Calculated properties

Within r²SCAN, CuGaSi2P4 [I-42m] is found to have a unit cell volume (Z = 2) of 293.9 Å³. Within CHGNet 0.3.0+D3(BJ) (machine-learned potential), Sr₂PbSnO₆ [C2/m, monoclinic] is found to have a unit cell volume (20 atoms) of 286.7 Å³. FeS2O6 [P-1] was studied in r²SCAN+U, where its unit cell volume (18 atoms) equals 259.6 Å³. Fe₆Ga₄Si₃Ge₅ [Amm2, orthorhombic] was studied in r²SCAN, where its unit cell volume equals 470.0 Å³ and its number of formula units Z equals 2. CaLiAs [P6̄m2, hexagonal] was studied in PET-OMAD-S (machine-learned potential), where its unit cell volume equals 62.32 Å³ and its number of atoms in the cell equals 3. Within PW91, MgZn₂O₃ [P6₃mc, hexagonal] is found to have a unit cell volume of 146.4 Å³ and a number of formula units Z of 2. Within r²SCAN+rVV10, AuTaSbS₅ [P4/nmm, tetragonal] is found to have a unit cell volume (16 atoms) of 417.0 Å³. RbTiF₅ [P4/mmm, tetragonal] was studied in r²SCAN+U, where its unit cell volume (Z = 1) equals 124.5 Å³.